{"formula": "orthorhombic europium(II) iodide (EuI2)", "sg": "Pnma", "xc": "r2SCAN", "volume of the conventional unit cell (Z = 4) [Å³]": 508.1}